Computed values

1. CrNb2O6 (space group #65): r2SCAN+U total magnetic moment 0.00 μB per formula unit
2. Sc16In15AlO48 (space group #146): r2SCANh net moment 0.00 μB/formula unit
3. marcasite iron disulfide (space group #58): DFT (r2SCAN) total magnetic moment 0.00 μB/formula unit
4. ZrVN2 (space group #123): DFT (PBEsol) (remark: another spin order may be lower) total spin moment 0.81 μB per formula unit
5. indium oxide (space group #62): r2SCAN+rVV10 net moment 0.00 μB/formula unit
6. Co4Ru3Ni (space group #115): DFT (r2SCAN) (remark: another spin order may be lower) total spin moment 10.15 μB per formula unit
7. TaIr12In3B2 (space group #224): DFT (r2SCAN) total spin moment per formula unit 0.00 μB
8. BaSeO4 (space group Cmcm): DFT (r2SCAN) total magnetic moment 0.00 μB per formula unit
9. CoGa5O9 (space group #12): DFT (r2SCAN) total magnetic moment 0.00 μB/formula unit
10. BaCuF5 (space group #12): DFT (r2SCAN) magnetic moment 0.00 μB/formula unit
11. Fe2Pd8Cu (space group #12): DFT (r2SCAN) magnetic moment 9.0 μB per formula unit
12. Mg4Sb2O9 (space group #165): DFT (r2SCAN) magnetic moment 0.00 μB/formula unit
13. InGe2 (space group I41/amd): DFT (r2SCAN) total magnetic moment 0.00 μB per formula unit
14. Rh3RuO8 (space group Immm): DFT (r2SCAN) (remark: the magnetic order is undecided) net magnetic moment 0.00 μB per formula unit
15. BiCrSnO5 (space group #12): PBE+U total magnetic moment 0.00 μB per formula unit
16. zinc blende cobalt(II) oxide (space group #216): r2SCAN+U+rVV10 total spin moment per formula unit 0.00 μB
17. Li2ThAu4 (space group #139): DFT (r2SCAN) magnetic moment 0.00 μB/formula unit
18. cesium hafnium bromide (space group #164): r2SCAN+rVV10 magnetic moment 0.00 μB per formula unit
19. Fe11Ti4O20 (space group #15): r2SCAN+U net magnetic moment per formula unit 4.00 μB
20. Ba2TiTeO6 (space group #99): hybrid DFT (HSE06) net magnetic moment per formula unit 0.00 μB
21. CdSiN2 (space group #122): DFT (r2SCAN) magnetic moment per formula unit 0.00 μB
22. RbTl2ReF8 (space group P2/m): DFT (r2SCAN) net magnetic moment 0.00 μB per formula unit
23. Ag2SeO2 (space group #166): DFT (r2SCAN) total spin moment per formula unit 0.00 μB
24. YZrRe2Os2 (space group C2/m): DFT (r2SCAN) net magnetic moment 0.00 μB per formula unit